Computed values

arsenic(III) selenide (space group C2/m), antisite Se on the As sublattice (SeAs), Wyckoff position 4i (0.12, 0, 0.43) by DFT-HSE06 => charge-state transition level (+1/0) referenced to the VBM 0.45 eV, charge-state transition level (+1/0) under the CBM 0.56 eV, charge-state transition level (0/−1) referenced to the VBM 0.71 eV, charge-state transition level (0/−1) under the CBM 0.30 eV
Zn₂TeSe (space group R3m), F-on-Se substitution (FSe) by DFT-HSE06 => charge-state transition level (+1/−1) referenced to the VBM 1.31 eV, charge-state transition level (+1/−1) under the CBM 0.24 eV
amorphous SrTiO3, interstitial N, mean over sites by DFT-HSE06 (remark: this method failed its lab check; a learned potential made the glass) => charge-state transition level (−2/−3) referenced to the VBM 2.88 eV, charge-state transition level (−2/−3) under the CBM 1.93 eV, charge-state transition level (+1/−1) referenced to the VBM 2.60 eV, charge-state transition level (+1/−1) under the CBM 2.20 eV, charge-state transition level (−1/−3) referenced to the VBM 3.31 eV, charge-state transition level (−1/−3) under the CBM 1.49 eV
Cu2MgSnTe4 (space group I-4), Sn on Mg's site by r2SCAN+rVV10 with HSE06 band edges (remark: further charges may be stable) => charge-state transition level (+2/+1) referenced to the VBM 0.35 eV, charge-state transition level (+2/+1) under the CBM 0.36 eV, charge-state transition level (+1/0) referenced to the VBM 0.67 eV, charge-state transition level (+1/0) under the CBM 0.04 eV
chalcopyrite GaAlN₂, antisite N on the Al sublattice (NAl) by DFT-HSE06 => charge-state transition level (+2/+1) referenced to the VBM 1.26 eV, charge-state transition level (+2/+1) under the CBM 2.97 eV, charge-state transition level (+1/0) referenced to the VBM 2.31 eV, charge-state transition level (+1/0) under the CBM 1.92 eV, charge-state transition level (0/−1) referenced to the VBM 2.71 eV, charge-state transition level (0/−1) under the CBM 1.52 eV
LaCuHf2N4 (space group Cmcm), Hf vacancy by DFT-HSE06 => charge-state transition level (−3/−4) referenced to the VBM 0.86 eV, charge-state transition level (−3/−4) under the CBM 0.15 eV
Ba₃ZnPtO₆ (space group R3̄c), missing Zn atom (VZn) by r2SCAN with HSE06 band edges (remark: further charges may be stable) => charge-state transition level (0/−1) referenced to the VBM 1.06 eV, charge-state transition level (0/−1) under the CBM 3.25 eV, charge-state transition level (−1/−2) referenced to the VBM 1.43 eV, charge-state transition level (−1/−2) under the CBM 2.88 eV
monoclinic ZrO2 (space group P21/c), interstitial Co by DFT-HSE06 => charge-state transition level (0/−1) referenced to the VBM 4.94 eV, charge-state transition level (0/−1) under the CBM 0.31 eV